Computed values

## MgTi2O5 (#63)
r2SCAN results
hole effective mass along c: 0.84 m_e
effective mass of holes in the b direction: 9.1 m_e
hole eff. mass (a direction): 10 m_e

## CaP3 (#12)
r2SCAN results
effective mass of holes in the b direction: 0.29 m_e
hole effective mass perpendicular to the ab plane: 0.49 m_e
hole eff. mass (a direction): 1.4 m_e

## K2Sc2HfS6 (#12)
r2SCAN results
hole eff. mass (a direction): 0.47 m_e
effective mass of holes in the b direction: 0.47 m_e
hole effective mass perpendicular to the ab plane: 21 m_e

## Sb2OS2 (#129)
r2SCAN+rVV10 results
ab-plane hole mass: 0.033 m_e
hole effective mass along c: 7.3 m_e

## CsNiPS4 (#140)
r2SCAN+rVV10 results
ab-plane hole mass: 39 m_e
hole effective mass along c: 1.9 m_e

## CuCd2GaTe4 (#121)
r2SCAN+rVV10 results
ab-plane hole mass: 0.62 m_e
hole effective mass along c: 0.62 m_e

## KPbHF6 (#1)
r2SCAN results
hole mass m_h at 8 degrees from [110]: 8.8 m_e
hole mass m_h at 7 degrees from [1−10]: 23 m_e
m_h* (9° from c*): 38 m_e

## C16H12O5Zn (#13)
r2SCAN+rVV10 results
hole effective mass along c: 1.8 m_e
effective mass of holes in the b direction: 7.8 m_e
hole effective mass perpendicular to the bc plane: 39 m_e

## Sr8AuAs5 (#82)
r2SCAN+rVV10 results
ab-plane hole mass: 1.3 m_e
hole effective mass along c: 1.9 m_e

## PbCdIn2Cl6 (#99)
r2SCAN+rVV10 results
ab-plane hole mass: 1.6 m_e
hole effective mass along c: 0.36 m_e

## RbRaVS4 (#11)
r2SCAN+rVV10 results
effective mass of holes in the b direction: 0.74 m_e
hole effective mass at 2° from the a axis: 2.8 m_e

## CsCuPSe3 (#14)
r2SCAN+rVV10 results
m_h* (5° from c*): 1.1 m_e
effective mass of holes in the b direction: 1.7 m_e
hole effective mass at 5° from the a axis: 2.5 m_e

## VOF2 (#1)
r2SCAN+U results
hole effective mass at 6° from the a axis: 2.5 m_e
hole effective mass at 6° from the normal to the ac plane: 11 m_e

## Ac4N2Te2Se (#12)
r2SCAN+rVV10 results
hole eff. mass (3° from bc-plane normal): 0.33 m_e
hole effective mass at 3° from the c axis: 1.0 m_e
effective mass of holes in the b direction: 4.3 m_e

## Li2TiGeO5 (P4/nmm)
r2SCAN results
ab-plane hole mass: 1.3 m_e
hole effective mass along c: 3.3 m_e

## NaAlSi3O8 (P-1)
r2SCAN results
hole mass m_h at 9 degrees from [111]: 3.0 m_e
hole effective mass at 13° from the c axis: 11 m_e
hole mass m_h at 8 degrees from [1−10]: 25 m_e

## KLuP2O7 (#14)
r2SCAN results
m_h* (20° from c*): 8.0 m_e
effective mass of holes in the b direction: 9.3 m_e
hole effective mass at 20° from the a axis: 24 m_e

## CsK3Ag2Sb2 (#6)
r2SCAN+rVV10 results
m_h* (4° from c*): 2.7 m_e
effective mass of holes in the b direction: 3.7 m_e
hole effective mass at 4° from the a axis: 6.9 m_e

## CsBaVO4 (#62)
r2SCAN results
effective mass of holes in the b direction: 4.4 m_e
hole effective mass along c: 6.2 m_e
hole eff. mass (a direction): 8.0 m_e

## K2Au2PaTe4 (C2/m)
r2SCAN+rVV10 results
effective mass of holes in the b direction: 40 m_e
hole mass m_h at 16 degrees from [101]: 41 m_e

## BiCmI6 (#5)
r2SCAN+rVV10 results
m_h* (9° from c*): 0.97 m_e
hole effective mass at 9° from the a axis: 2.1 m_e
effective mass of holes in the b direction: 3.7 m_e

## SrCa2Bi2 (#164)
r2SCAN+rVV10 results
ab-plane hole mass: 1.9 m_e
hole effective mass along c: 0.21 m_e

## RbPd2Se3 (#164)
r2SCAN+rVV10 results
ab-plane hole mass: 0.81 m_e
hole effective mass along c: 35 m_e

## Y2NiPtO6 (#14)
r2SCAN+U results
hole eff. mass (26° from bc-plane normal): 1.5 m_e
effective mass of holes in the b direction: 1.8 m_e
hole mass m_h at 7 degrees from [10−1]: 3.4 m_e